1. Ca2MgPd3 in R-3m: r²SCAN elastic constant C11 132 GPa, elastic constant C12 49.3 GPa, elastic constant C13 50.5 GPa, elastic constant C33 135 GPa, elastic constant C44 19.9 GPa, elastic constant C14 5.6 GPa
2. Ti₂Rh₅Si in Pbam, orthorhombic: r²SCAN mean imaginary part of the interband dielectric function from 800 to 2500 nm 33
3. Zr₂PtGa₈ in P4/mmm, tetragonal: r²SCAN Zr 4d orbital occupancy per atom 3.3, occupied Zr 4d band center relative to the Fermi level -2.99 eV, Pt 5d orbital occupancy per atom 8.9, occupied Pt 5d band center relative to the Fermi level -4.97 eV, Ga 4s orbital occupancy per atom 1.1, occupied Ga 4s band center relative to the Fermi level -7.05 eV
4. FeNi₂Pd₆ in P3̄, trigonal: r²SCAN average net Bader charge per Fe atom 0.72 e, average net Bader charge per Ni atom 0.33 e, average net Bader charge per Pd atom -0.23 e
5. MgNi₂AsO₆ in P1, triclinic, absolute temperature 300 K: r2SCAN+U cubic anharmonic force as a percentage of the harmonic force at classical thermal displacements 13, percent of heat-carrying phonon scattering due to four-phonon processes 3, tunnelling contribution as a percentage of thermal conductivity 2
6. LaY₂MgN in P4/mmm, tetragonal: r²SCAN La-site Vzz -22.3 ×10²¹ V/m², ηQ(La) 0.00, absolute value of the nuclear quadrupole coupling constant of lanthanum 111 MHz, highest pure quadrupole resonance frequency of lanthanum 23.8 MHz, Y-site Vzz -15.7 ×10²¹ V/m², ηQ(Y) 0.23
7. K₂Ni₃S₄ in Fddd, orthorhombic: r2SCAN + spin-orbit coupling (remark: The undoped crystal's own electrons and holes change the coefficient by 10 μV/K or more up to 10¹⁸ per cm³ at 600 K and up to 10¹⁹ at 900 K, and the second set's often at heavier doping and lower temperature too. Those values, of which some even have their sign reversed, hang on the gap, and on giving electrons and holes the same relaxation time. r2SCAN usually makes a gap too narrow. HSE06 gives these bands a gap of 2.20 eV) undoped Seebeck coefficient at 600 K in the density-of-states scattering model -485 uV/K, undoped Seebeck coefficient at 900 K in the density-of-states scattering model -392 uV/K
8. NbCr₂Si₆ in C222, orthorhombic: r²SCAN absolute value of the nuclear quadrupole coupling constant of chromium 7.66 MHz, highest pure quadrupole resonance frequency of chromium 4.13 MHz
9. Tc₃P in C2/m, monoclinic: r²SCAN formation energy ΔEcp relative to the most competing phases 26 meV/atom
10. Ti₂MnAl in P4/mmm, tetragonal: r²SCAN elastic constant C11 277 GPa, elastic constant C12 85.2 GPa, elastic constant C13 114 GPa, elastic constant C33 205 GPa, elastic constant C44 87.2 GPa, elastic constant C66 102 GPa
11. SrPd7Sb2P2 in C2/m: r²SCAN Sr-site Vzz 5.65 ×10²¹ V/m², ηQ(Sr) 0.26, absolute value of the nuclear quadrupole coupling constant of strontium 41.7 MHz, highest pure quadrupole resonance frequency of strontium 6.91 MHz, Sb-site Vzz -10.4 ×10²¹ V/m², ηQ(Sb) 0.72
12. trigonal SiTe₂(0001)/monoclinic In₂Ge₂O₇(010): r2SCAN+rVV10 (remark: this method failed a lab check: work of separation) ideal work of separation (W_sep) 0.52 J/m^2
13. Ba₂PaOsO₈ in P1̄, triclinic: HSE06 computed energy gap 1.65 eV
14. MgNbRu2 in P4/mmm: r²SCAN calculated density 8.63 g/cm3, formation energy ΔEcp relative to the most competing phases -12 meV/atom, cohesive energy per atom 5.50 eV atom⁻¹, density of states at the Fermi level 0.44 per eV per atom
15. WMo2Cr in F-43m, -1.5% biaxial strain in the (001) plane: GGA-PBEsol lowest zone-center optical phonon frequency (negative if imaginary) 183.2 cm⁻¹
16. Cs₆HgS₄ in P6₃mc, hexagonal: r2SCAN+rVV10 average atomic basin volume of cesium from Bader analysis 37.9 Å3, average atomic basin volume of mercury from Bader analysis 24.3 Å3, average atomic basin volume of sulfur from Bader analysis 36.6 Å3
17. Sr₂Rh₄Bi₃ in Cmce, orthorhombic: r²SCAN Re εr at 633 nm wavelength -3.0, imaginary part of the dielectric constant at a wavelength of 633 nm 15
18. ZrTiS₆ in P1̄, triclinic: rVV10 mean atomic volume 20.3 Å^3/atom
19. TiGeTe₄ in Cmc2₁, orthorhombic: HISS+SOC computed smallest direct gap 0.925 eV, harmonic mean of the directional hole effective masses 0.377 m0
20. AgMgRuF₆ in P3̄1c, trigonal: r²SCAN Pugh's ductility index (B/G) 3.35, compressional wave velocity 4.15 km/s, vt 1.92 km/s, Debye velocity 2.16 km/s, θD 267 K, theoretical minimum κL 0.76 W m⁻¹ K⁻¹
21. zinc diselenite (ZnSe₂O₅) in Pbcn, orthorhombic, H in an interstitial position: HSE06 E(+1/-1) - E_VBM 2.76 eV, E_CBM - E(+1/-1) 1.64 eV
22. W2Mo in C2/m: r²SCAN spectral reflectance R(λ) at 450 nm 53 %, spectral reflectance R(λ) at 550 nm 56 %, spectral reflectance R(λ) at 633 nm 57 %, spectral reflectance R(λ) at 650 nm 57 %
23. rock-salt vanadium(III) nitride in Fm3̄m, cubic: r²SCAN V spin moment 1.08 μB
24. TlGaSSe in P6₃mc, hexagonal, (0001) biaxial strain, ε = +2.4%: rVV10 lowest zone-center optical phonon frequency (negative if imaginary) 16.47 cm⁻¹